First-principles data

Crystal & Symmetry & System & Theory & Remark & Result & observed \\
\hline
Fr2LiAmCl6 & Fm-3m & - & r2SCAN+rVV10 & - & density 5.12 g/cm³ & - \\
Au3CuS2 & I41/amd & - & DFT-r2SCAN & - & density 9.870 g/cm³; mean distance to the nearest neighbour 2.275 Å; lattice constant a 9.079 Å; lattice constant c 11.73 Å; mean distance from the Au site to its first shell of neighbours 2.629 Å & - \\
TlLaTeSe & F-43m & - & r2SCAN+rVV10 & - & density 6.67 g/cm³; cohesive energy 4.42 eV/atom & - \\
CoNiSi4 & P4/mmm & - & DFT-r2SCAN & - & density 5.03 g/cm³; energy above competing phases -27 meV/atom; cohesive energy 5.10 eV/atom; states at Fermi level 0.17 per eV per atom & - \\
ScGaHfO5 & C2/c & - & DFT-r2SCAN & - & density 6.52 g/cm³; energy above competing phases 113 meV/atom; cohesive energy 6.60 eV/atom & - \\
MnCo3Ga4 & P4/mmm & - & DFT-r2SCAN & - & density 8.70 g/cm³; energy above competing phases 39 meV/atom; cohesive energy 3.78 eV/atom; states at Fermi level 0.36 per eV per atom & - \\
MnS6F2 & C2/m & - & r2SCAN+rVV10 & - & density 2.85 g/cm³ & - \\
Ni–Al–P metallic glass (80 at.% Ni, 14 at.% Al and 6 at.% P) & - & - & DFT-r2SCAN & a learned potential made the glass; some cells are partly ordered & density 7.90 g/cm³ & - \\
Sc2NiSb2 & P-4m2 & - & DFT-r2SCAN & - & density 6.00 g/cm³; energy above competing phases 48 meV/atom; cohesive energy 4.55 eV/atom; states at Fermi level 0.16 per eV per atom & - \\
TlYS2 & R-3m & - & r2SCAN+rVV10 & - & density 5.76 g/cm³; energy above competing phases -38 meV/atom; cohesive energy 4.95 eV/atom & - \\
ZrNbMn2 & P4/mmm & - & DFT-r2SCAN & - & density 7.01 g/cm³ & - \\
delta-TaNi3 & - & - & DFT-r2SCAN & - & density 12.36 g/cm³; energy above competing phases -68 meV/atom; cohesive energy 5.82 eV/atom; states at Fermi level 0.59 per eV per atom & - \\
AgAuSc2O4 & P-3m1 & - & DFT-r2SCAN & - & density 6.90 g/cm³; energy above competing phases 16 meV/atom; cohesive energy 5.68 eV/atom & - \\
La8Hg2Ag & C2/m & - & DFT-r2SCAN & - & density 7.482 g/cm³; mean distance to the nearest neighbour 3.173 Å; lattice constant a 19.64 Å; lattice constant b 5.337 Å; lattice constant c 7.246 Å; β of the conventional cell 108.7 ° & - \\
Er3CuAl3Si2 & P-62m & - & DFT-r2SCAN & - & density 6.99 g/cm³; energy above competing phases -14 meV/atom; states at Fermi level 0.37 per eV per atom & - \\
normal spinel Mg2TiO4 & Fd-3m & non-spin-polarized & DFT-r2SCAN & - & density 3.62 g/cm³; cohesive energy 5.95 eV/atom & Mg2TiO4 (Fd-3m): density 3.52 g/cm³ (293 K) \\